DFT results

## Li3Ti2V3O10 [P-1]
HSE06 results
unit cell volume: 183.1 Å³
number of atoms in the cell: 18

## Sn16O31Se [Fmm2]
r2SCANh results
unit cell volume (Z = 4): 2367 Å³

## Co3 Ge2 Ni1 Si2 Ti2 [C2, monoclinic]
PBEsol results
unit cell volume (Z = 2): 260.3 Å³

## P1 Sc4 Se3 [Cmmm, orthorhombic]
PBEsol results
unit cell volume (Z = 2): 309.1 Å³